With r²SCAN, we obtain for Ti2NiAl3 (P63/mmc) a log moment slope with log volume of 1.28 and a hydrostatic bulk modulus of 133 GPa.

With r²SCAN, we obtain for HfTiRh6 (P4/mmm, No. 123) a density of states within about 0.4 eV of the Fermi level of 0.841 states/eV per atom.

Calculations on Na2Cd15Si8O32 (P-1, No. 2) with r²SCAN yield a bulk modulus of 102 GPa.

Calculations on Y4In5S13 (Pbam, No. 55) with r²SCAN yield a states at the Fermi level per eV per atom of its element (Y 4d) of 0.28, a states at the Fermi level per eV per atom of its element (In 5s) of 0.19, a states at the Fermi level per eV per atom of its element (In 5p) of 0.039 and a states at the Fermi level per eV per atom of its element (S 3p) of 0.052.

With rMS-RPBEl, we obtain for HfSn2PtS8 (C2/m) a volume of 23.5 Å³/atom.

Calculations on Pd2Ni (Immm) with GGA-PBEsol yield a density of states within about 0.2 eV of the Fermi level of 1.589 states/eV per atom, a mean Fermi velocity of 2.697 10⁵ m/s, a spin polarisation near the Fermi level of -71.47 %, a shear modulus (Hill average) of 69.54 GPa, a Young's modulus (Hill average) of 187.5 GPa and a largest spin moment on one atom of 0.873 μB.

With r²SCAN, we obtain for Zr12ZnIn3 (P4/mmm) a permittivity at 633 nm (ε1) of -3.5 and a permittivity at 633 nm (ε2) of 22.

With r²SCAN and r²SCAN+rVV10, we obtain for SnS2 (R-3m) a highest polar longitudinal frequency of 359 cm-1.

Calculations on ZrCr2 (Cmcm, No. 63) with r²SCAN yield a states at the Fermi level per eV per atom of its element (Zr 4d) of 0.70 and a states at the Fermi level per eV per atom of its element (Cr 3d) of 0.62.

With r²SCAN+U, we obtain for BiGa2CrO6 (C2/c, No. 15) an energy above hull of 99 meV/atom, a density of 6.62 g/cm³ and a formation energy with spin-orbit coupling of -1.903 eV/atom.

With r²SCAN, we obtain for SmCo2B2 (I4/mmm, No. 139) an electrons per atom (filled shells, Sm 5d) of 2.1, a band centre from the Fermi level (filled shells, Sm 5d) of -3.08 eV, an electrons per atom (filled shells, Co 3d) of 7.8, a band centre from the Fermi level (filled shells, Co 3d) of -2.39 eV, an electrons per atom (filled shells, B 2p) of 2.5 and a band centre from the Fermi level (filled shells, B 2p) of -3.45 eV.

Calculations on C16H18Cl2N2OZn (P-1, No. 2) with r²SCAN+rVV10 yield a hole mass (at 4° from [1−10]) of 7.5 m_e and a hole mass (at 2° from [110]) of 9.1 m_e.

Calculations on Sr3Pd4As4 (Pmmm, No. 47) with r²SCAN yield a unscreened plasma energy of free electrons of 3.30 eV, a least unscreened plasma energy over polarisations of 2.69 eV, a lowest plasmon of 13.73 eV, a sunlight absorbed by an opaque piece of 55 %, a daylight through a 10 nm film of 44 % and a width of hyperbolic range of 0.00 eV.

With r²SCAN+rVV10, we obtain for Ta2N(10-10) (P-31m) grown on Lu2O3(100) (Ia-3) a shortest distance across of 1.93 Å and an interface dipole of 2.45 eV.

Calculations on BaSrZrSnO6 (F-43m, No. 216) with r²SCAN yield an electronic permittivity by r2SCAN of 4.11.

Calculations on La2HfN2S2 (I4/mmm, No. 139) with HSE06+SOC yield a undoped Seebeck coefficient (a, 900 K) of -49 μV/K and a undoped Seebeck coefficient (c, 900 K) of -829 μV/K.

Calculations on In12Sn6Bi (R-3m, No. 166) with r²SCAN yield a states at the Fermi level of 0.42 per eV per atom.

With r²SCAN, we obtain for PdPtCu6 (P4/mmm, No. 123) a reflectance (450 nm) of 56 %, a reflectance (550 nm) of 62 %, a reflectance (633 nm) of 67 % and a reflectance (650 nm) of 67 %.

Calculations on ZrNiAg2 (Cmcm, No. 63) with r²SCAN yield a formation energy of -0.04 eV/atom.

With r²SCAN+rVV10 with HSE06 band edges, we obtain for a Te_Cd center in defect chalcopyrite CdAl2Te4 (growth conditions most conducive to defect formation) (remark: further charges may be stable) a formation energy with Fermi level in mid gap of 1.25 eV.

With r²SCAN, we obtain for BaMg2Sn4 (Immm, No. 71) a resistivity times mean free path along worst axis of 39.1 ×10⁻¹⁶ Ω m².

With HSE06+SOC, we obtain for n-type conduction in Ba2Bi2O5 (P21/c, No. 14) a Seebeck coefficient at 900 K (doping 1e+18 per cm³) of -578 μV/K, a Seebeck coefficient at 900 K (doping 1e+19 per cm³) of -381 μV/K, a Seebeck coefficient at 900 K (doping 1e+20 per cm³) of -194 μV/K and a Seebeck coefficient at 900 K (doping 1e+21 per cm³) of -55 μV/K.

Calculations on SrIn4 (I4/mmm, No. 139) with r²SCAN yield a width of hyperbolic range of 0.33 eV and a mean interband ε2 from 800 to 2500 nm of 27.

Calculations on LaCo2BC (Cmcm, No. 63) with r²SCAN yield a field gradient Vzz (La) of -14.4 ×10²¹ V/m², a field gradient's asymmetry (La) of 0.47, a quadrupole coupling size (La) of 71.7 MHz, a highest NQR line (La) of 15.0 MHz, a field gradient Vzz (Co) of 2.66 ×10²¹ V/m² and a field gradient's asymmetry (Co) of 0.53.